r²SCAN gives Ni₃Al₂Si [P3̄m1] a D_calc of 6.29 g/cc, an energy above the convex hull of competing phases of 22 meV/atom, an atomisation energy per atom of 4.89 eV atom⁻¹ and a density of states at the Fermi energy of 0.30 per eV per atom. HSE predicts that C₁₃H₁₃NO₃S [P2₁] has a calculated min. direct gap of 4.61 eV and a calculated band-gap energy (incl. SOC) of 4.60 eV. r²SCAN predicts that Ca₂PdCu₄Ge₃ [P4̄m2] has a Drude plasma frequency of 4.83 eV, a r.m.s. Fermi speed of 6.36 ×10⁵ m/s, a λ × ρ0 of 13.9 ×10⁻¹⁶ Ω m², an ωp,min of 2.54 eV, a largest principal plasma frequency of 5.64 eV and a figure of merit ρλ along the optimal transport axis of 10.4 ×10⁻¹⁶ Ω m². r²SCAN with HSE06 band edges predicts that a N_S center in Cu₂CdGeSe₂S₂ [C2] has a no. of unpaired e⁻ (charge 0) of 1 and a no. of unpaired e⁻ (charge -1) of 0.00.